DFT results

- CsAuCdSe<sub>2</sub> (space group Cmme, #67): DFT (PBEsol) compression modulus 20 GPa
- K<sub>2</sub>Fe(CO<sub>3</sub>)<sub>2</sub> (space group C2/m, #12): r²SCAN+U conduction-band density-of-states effective mass 7.1 m_0, effective density of states at the conduction band edge at 300 K 4.7e+20 cm⁻³, separation between the lowest conduction band and the next one of the same spin 0.06 eV, hole effective mass 7.2 m_0, m<sub>h</sub>* (DOS) 8.5 m_0, valence band effective density of states N<sub>v</sub> at 300 K 6.2e+20 cm⁻³